First-principles data

Sr₂InTaO₆ in No. 87, vacancy on the Sr sublattice | r2SCAN with HSE06 band edges (remark: The perfect crystal gains by a distortion that a defect or a carrier set off in another calculation, so it is probably unstable at 0 K, and these numbers are for the undistorted form) | emission width at 300 K (electron capture at charge -1) 0.69 eV
MgZnSeS in No. 156, substitutional Li impurity at the Mg site | r2SCAN with HSE06 band edges (remark: further charges may be stable) | emission width at 300 K (electron capture at charge 0) 0.40 eV
M'-LuTaO₄, Ta self-interstitial | r2SCAN with HSE06 band edges | emission width at 300 K (hole capture at charge +4) 0.71 eV
CdSnF6 in R-3, O on F's site | r2SCAN with HSE06 band edges | emission width at 300 K (hole capture at charge -1) 0.72 eV
Ba₄AgAuO₆ in No. 63, vacancy on the Ag sublattice | r2SCAN with HSE06 band edges (remark: further charges may be stable) | emission width at 300 K (electron capture at charge 0) 0.46 eV
Ca2BiF in P21/c, O on Bi's site | r2SCAN+rVV10 with HSE06 band edges | emission width at 300 K (hole capture at charge 0) 0.35 eV
Sc₃GaTe₆ in No. 36, Ga antisite on the Te site, Wyckoff position 4a (0, 0.46, 0.8) | r2SCAN+rVV10 with HSE06 band edges (remark: further charges may be stable) | emission width at 300 K (hole capture at charge 0) 0.33 eV
GaO in No. 92, substitutional F impurity at the O site | r2SCAN with HSE06 band edges (remark: further charges may be stable) | emission width at 300 K (hole capture at charge -1) 0.57 eV
γ-Ca2SiO4 in Pnma, Li on Ca's site, site 4a at 0 0 0 | DD-RSH-CAM (remark: further charges may be stable) | emission width at 300 K (electron capture at charge 0) 0.87 eV
CaMg₃(CO₃)₄ in No. 155, O self-interstitial | r2SCAN with HSE06 band edges (remark: further charges may be stable) | emission width at 300 K (electron capture at charge -1) 1.05 eV
Bi₂Mg₄O₉ in No. 165, Bi antisite on the Mg site, 4d site at (1/3, 2/3, 0.02) | r2SCAN with HSE06 band edges (remark: further charges may be stable) | emission width at 300 K (hole capture at charge +2) 0.53 eV
BiScS3 in P21/m, S vacancy, site 2e at 0.73 0.25 0.97 | r2SCAN+rVV10 with HSE06 band edges (remark: further charges may be stable) | emission width at 300 K (electron capture at charge +2) 0.35 eV
NdBi2O4Br in P4/mmm, Se on Br's site | r2SCAN with HSE06 band edges | emission width at 300 K (electron capture at charge 0) 0.37 eV
Rb₂SrThS₄ in No. 10, substitutional F impurity at the S site, Wyckoff site 2m, x = 0.26, y = 0, z = 0.7 | r2SCAN+rVV10 with HSE06 band edges (remark: further charges may be stable) | emission width at 300 K (hole capture at charge 0) 0.40 eV
ilmenite-type MgSnO₃ in No. 148, vacancy on the O sublattice | r2SCAN with HSE06 band edges (remark: further charges may be stable) | emission width at 300 K (hole capture at charge +1) 0.63 eV
Ba₂Bi₂O₅ in No. 14, substitutional Sn impurity at the Bi site | r2SCAN with HSE06 band edges | emission width at 300 K (hole capture at charge -1) 0.53 eV